First-principles data

compound	space group	theory	remark	result
MnPb8O	P3m1	DFT-r2SCAN	-	cell volume (10 atoms) 273.1 Å³
Pt6CuSb	I4/mmm, No. 139	r2SCAN+SOC	-	volume of the conventional unit cell (16 atoms) 247.7 Å³
strontianite (SrCO3)	Pnma, No. 62	r2SCAN+rVV10	-	unit-cell volume 253.4 Å³; number of formula units Z 4
Pb5S4Se	C2/m	DFT-PBE	-	unit cell volume 553.5 Å³; number of formula units Z 2
Ba3Sn2O7	Cmmm, No. 65	r2SCAN+rVV10	-	unit cell volume (Z = 2) 368.9 Å³
ZnCN2	R-3m	r2SCAN+rVV10	-	conventional cell volume (hexagonal axes, Z = 3) 125.6 Å³; volume per atom 10.47 Å³
TaNbO5	Pmn21, No. 31	CHGNet 0.3.0 (machine-learned potential)	-	cell volume V (Z = 2) 201.1 Å³
Bi2OSeTe	R3m, No. 160	PBE+D3(BJ)	-	volume of the conventional unit cell (hexagonal axes) 372.5 Å³; number of atoms in the cell 15
α-SnWO4	-	HSEsol	-	volume of the unit cell (Z = 4) 320.9 Å³
Ba8Au2Zn	P1	DFT-r2SCAN	-	unit cell volume 1065 Å³; number of formula units Z 2; volume per atom 48.42 Å³
Ag2UF6	P-62m, No. 189	PBEsol+U	-	unit cell volume 123.8 Å³; number of atoms in the cell 9
Y2C3N6	C2/m, No. 12	PET-MAD-S 1.6 (machine-learned potential)	-	unit-cell volume 281.4 Å³; number of atoms in the cell 22
bcc Sb	-	HSEsol	-	cell volume (2 atoms) 50.90 Å³; volume per atom 25.45 Å³
Mo9PtRuCu	P4mm, No. 99	MACE-MPA-0 (machine-learned potential)	-	unit cell volume (12 atoms) 183.3 Å³; volume per atom 15.28 Å³
Pt2PbGa2	P63/mmc, No. 194	DFT-PBEsol	-	unit-cell volume (10 atoms) 191.4 Å³
KCuTe	Cmcm, No. 63	HSE03	doubtful: it relaxed to a cell whose proportions differ from the given one's by over 8%	unit cell volume (12 atoms) 527.1 Å³
BaAl2Te2Se2	Pnc2, No. 30	DFT-PBEsol	-	unit cell volume (Z = 2) 433.5 Å³; volume per atom 30.97 Å³
Rb2ZnGeSe4	I-42m, No. 121	TM	-	cell volume V (16 atoms) 435.2 Å³; volume per atom 27.20 Å³
ordered In0.75Ga0.25P	P-43m, No. 215	DFT (LDA)	-	unit cell volume (8 atoms) 188.1 Å³
ordered Mg0.5Zn0.5Ge0.5Si0.5As2	I-4, No. 82	DFT-r2SCAN	-	cell volume V (16 atoms) 368.4 Å³
palmierite-type Ba3Nb2O8	R-3m	DFT-PBEsol	-	cell volume (hexagonal axes) 661.5 Å³; number of formula units Z 3
Cd2SbI	I-42d, No. 122	r2SCAN+rVV10	-	cell volume V (Z = 4) 594.9 Å³; volume per atom 37.18 Å³
MnAl	Pm-3m	SCAN	-	unit cell volume 27.26 Å³; number of atoms in the cell 2
Co2Ni2Cu3	C2/m, No. 12	DFT-PBEsol	-	volume of the conventional unit cell (Z = 2) 150.9 Å³